Simulation summary

r2SCAN predicts that orthorhombic NaBaH<sub>2</sub>F [Pnma, No. 62] has a crystallographic density D<sub>x</sub> of 3.57 g/cm³, an energy above the lowest-energy combination of other phases of 40 meV atom⁻¹ and a crystal binding energy relative to isolated atoms of 3.26 eV per atom. r2SCAN gives orthorhombic Hf<sub>3</sub>Ti<sub>2</sub>In [Cmmm, No. 65] (at 6 GPa) a lowest zone-center optical phonon frequency (negative if imaginary) of 105.0 cm^-1. HSE06 gives tetragonal MgIn<sub>2</sub>Se<sub>4</sub> [I-42m, No. 121] a theoretical band gap E<sub>g</sub> of 1.99 eV. r2SCAN gives Gd3O3N [R3m] a theoretical band gap E<sub>g</sub> of 3.10 eV. r2SCAN gives Sc3Ag2 [I4/mmm] a magnetic moment of 0.00 μB per atom. r2SCAN gives orthorhombic InAl<sub>2</sub>GaP<sub>3</sub>Sb [Imm2, No. 44] a mean atomic volume of 23.7 A^3/atom. r2SCAN predicts that the monoclinic Cu<sub>10</sub>Hg<sub>3</sub>Zn<sub>2</sub>Sn<sub>5</sub>S<sub>20</sub>(20-1) surface [C2, No. 5] (S termination above Zn) has a work function φ of 5.65 eV. r2SCAN+rVV10 predicts that tetragonal Rb<sub>3</sub>AgI<sub>2</sub> [I4/mmm, No. 139] has a Rb 4p orbital occupancy per atom of 6.0, a centre of gravity of the occupied Rb 4p states with respect to the top of the valence band of -11.17 eV, an Ag 4d orbital occupancy per atom of 10, a centre of gravity of the occupied Ag 4d states with respect to the top of the valence band of -2.77 eV, an I 5p orbital occupancy per atom of 5.7 and a centre of gravity of the occupied I 5p states with respect to the top of the valence band of -2.24 eV. r2SCAN predicts that orthorhombic Er<sub>3</sub>CrS<sub>6</sub> [Pnnm, No. 58] (300 K) has a median heat-carrier MFP of 23 nm, a median velocity of the phonons responsible for heat conduction of 2.3 km s⁻¹ and a median τ<sub>ph</sub> (heat carriers) of 10 ps. r2SCAN+D3(BJ) gives trigonal CaMgVI<sub>6</sub> [P312, No. 149] a lowest zone-center optical phonon frequency (negative if imaginary) of 46.81 cm^-1. r2SCAN+rVV10 predicts that hexagonal Ba<sub>2</sub>NiCuSb<sub>2</sub> [P-6m2, No. 187] has an imaginary dielectric function ε<sub>2</sub> (interband only) at 0.5 eV of 15, an imaginary dielectric function ε<sub>2</sub> (interband only) at 0.75 eV of 24, an imaginary dielectric function ε<sub>2</sub> (interband only) at 1 eV of 6.1, an imaginary dielectric function ε<sub>2</sub> (interband only) at 1.25 eV of 5.9, an imaginary dielectric function ε<sub>2</sub> (interband only) at 1.5 eV of 9.1 and an imaginary dielectric function ε<sub>2</sub> (interband only) at 2 eV of 9.5. r2SCAN gives the Ni(C) alloy at 650 K a grain-boundary segregation free energy ΔG<sub>seg</sub> of -0.683 eV, a segregation energy at the most favorable site of -0.882 eV and a ΔV per solute atom of 7.166 Å³. r2SCAN predicts that Ta3Te4 [C2/m] has a maximum ρλ over the transport axes of 44.7 ×10⁻¹⁶ Ω m². r2SCAN with hybrid band edges gives amorphous La0.8Ta0.2O1.7 on InGaAs2 (remark: a learned potential made the glass; this method failed its lab check) a conduction band discontinuity ΔE<sub>c</sub> (positive if higher in the insulator) of 2.931 eV and a valence band discontinuity ΔE<sub>v</sub> (positive if higher in the semiconductor) of 2.033 eV. r2SCAN gives orthorhombic CaScGe<sub>2</sub> [Amm2, No. 38] an average net Bader charge per Ca atom of 1.30 e, an average net Bader charge per Sc atom of 1.47 e and an average net Bader charge per Ge atom of -1.39 e. r2SCAN predicts that orthorhombic RhCoAl [Fmmm, No. 69] has a magnetic moment of 0.70 μB per atom. r2SCAN predicts that WNi2RhPt [P21/m] has a W 5d orbital occupancy per atom of 4.9, an occupied W 5d band center relative to the Fermi level of -3.58 eV, a Ni 3d orbital occupancy per atom of 8.8, an occupied Ni 3d band center relative to the Fermi level of -2.16 eV, a Rh 4d orbital occupancy per atom of 8.3 and an occupied Rh 4d band center relative to the Fermi level of -3.03 eV. r2SCAN gives KNa2PtO2 [Pnnm] a cohesive energy per atom with spin-orbit coupling (SOC) of 3.45 eV per atom. r2SCAN+U predicts that Bi6PuO12 [P-1] has a saturation magnetisation μ_0M_s of 0.076 T. SevenNet-0 (machine-learned potential) gives tetragonal Mg<sub>2</sub>PdH<sub>4</sub> [I4/mmm, No. 139] a mean atomic volume of 9.0 A^3/atom. r2SCAN gives tetragonal Zn<sub>2</sub>InGa<sub>9</sub> [I4<sub>1</sub>/amd, No. 141] a CIE 1976 lightness of 94, a CIE a* of 0.00, a CIELAB b* of 0.00 and a CIE 1976 a,b chroma of 0.00. r2SCAN gives tetragonal Sr<sub>2</sub>Pt<sub>4</sub>As<sub>2</sub>P [I-4m2, No. 119] a theoretical band gap E<sub>g</sub> of 0.00 eV. r2SCAN gives Ru4AlSi3 [I4/mmm] a modulus of elasticity in shear of 126 GPa, a Young's modulus E of 326 GPa, a Poisson's ratio of 0.30, a crystallographic density D<sub>x</sub> of 8.59 g/cm³, a bulk modulus of 269 GPa and an elastic anisotropy index Aᵁ of 0.56. r2SCAN predicts that the H–Mg complex (H<sub>i</sub>–Mg<sub>Si</sub>) in alpha-quartz SiO<sub>2</sub> [P3<sub>2</sub>21, No. 154] (remark: Mg_Si–H_i(-3) is lower with its parts further apart; the host may rearrange around Mg_Si–H_i(-3); Mg_Si–H_i(-3) may not be converged) has a binding energy of the complex (positive = bound) for (Mg<sub>Si</sub>-H<sub>i</sub>)<sup>3-</sup> formed from Mg<sub>Si</sub><sup>2-</sup> + H<sub>i</sub><sup>-</sup> of -1.41 eV. r2SCAN predicts that monoclinic Sc<sub>6</sub>GeSe<sub>2</sub>S<sub>3</sub> [C2/m, No. 12] has a Sc 3d projected DOS at the Fermi level (states/eV per Sc atom) of 0.75, a Ge 4s projected DOS at the Fermi level (states/eV per Ge atom) of 0.003, a Ge 4p projected DOS at the Fermi level (states/eV per Ge atom) of 0.10, a Se 4p projected DOS at the Fermi level (states/eV per Se atom) of 0.067 and a S 3p projected DOS at the Fermi level (states/eV per S atom) of 0.043. r2SCAN gives glassy Ga<sub>0.66</sub>Mg<sub>0.19</sub>Zn<sub>0.1</sub>In<sub>0.05</sub>O<sub>x</sub> (remark: a learned potential made the glass) a static relative permittivity of 11.884. r2SCAN+rVV10 predicts that triclinic NbBr<sub>3</sub> [P-1, No. 2] has a main component V<sub>zz</sub> of the EFG tensor at Nb of -12.5 ×10²¹ V/m², a Nb quadrupolar asymmetry parameter η<sub>Q</sub> of 0.44, a magnitude of e²qQ/h at the Nb site of 96.9 MHz and a highest ν<sub>NQR</sub>(Nb) of 15.9 MHz. LDA gives rhombohedral CsICl<sub>6</sub> [R-3m, No. 166] a hole conductivity effective mass (directional harmonic mean) of 1.602 m0, an isotropic shear modulus μ (Hill approximation) of 8.10 GPa, a Young's modulus (Voigt–Reuss–Hill average) of 21.40 GPa, an elastic constant C<sub>11</sub> of 31.93 GPa and an elastic constant C<sub>12</sub> of 13.89 GPa. r2SCAN + SOC predicts that tetragonal Mn<sub>3</sub>Ni<sub>4</sub>Ga [I4/mmm, No. 139] has a total spin magnetisation (μ₀M_spin) of 1.68 T. r2SCAN + SOC gives BaMnO2I [Cmcm] a MAE/V of 0.80 MJ/m³ and a magnetocrystalline anisotropy energy of 0.59 meV per magnetic atom. r2SCAN predicts that Ta2Ga [I4/mcm] has a plasma frequency of 3.89 eV, an RMS Fermi velocity of 4.59 ×10⁵ m/s, a product of electrical resistivity ρ and carrier mean free path λ of 15.1 ×10⁻¹⁶ Ω m², a minimum plasma energy ħω_p of 3.15 eV, a ħω_p (max) of 5.06 eV and a ρ × λ (best axis) of 9.55 ×10⁻¹⁶ Ω m². r2SCAN+rVV10 gives MgF<sub>2</sub>(110) (P4<sub>2</sub>/mnm) on top of GaN(110) (F-43m) a separation work of 0.572 J/m², a d<sub>min</sub> (film–substrate) of 1.97 angstrom and an interface dipole potential of 0.704 eV.